Formula	Space group	Theory	ΔE(VB1–VB2) [eV]
CaAgVO4	Pnma	r2SCAN	0.00
K2NdYS4	P2/m	r2SCAN+rVV10	0.00
SbS2	#4	r2SCAN+rVV10	0.08
Y2Cu2O2SeS	#99	r2SCAN	0.00
C2S7Cl6	#2	r2SCAN+rVV10	0.00
strontium calcium tungsten oxide Sr2CaWO6	#87	r2SCAN	0.00
Cs2NbOCl5	#107	r2SCAN+rVV10	0.00
bismuth tantalum oxide BiTaO4	#88	r2SCAN	0.00
Na2BrCl	R-3m	r2SCAN	0.00
C5H6OS	#19	r2SCAN+rVV10	0.00
ordered Mg0.5Hg0.25Zn0.25Se	#121	r2SCAN+rVV10	0.00
SrP3	C2/m	r2SCAN	0.55
α-MoO3·H2O	-	r2SCAN+rVV10	0.02
rubidium gold chloride Rb2AuCl	#63	r2SCAN+rVV10	2.07
Rb2TlBi	P21/m	r2SCAN+rVV10	0.03
Ir2(SO4)3	R-3	r2SCAN	0.00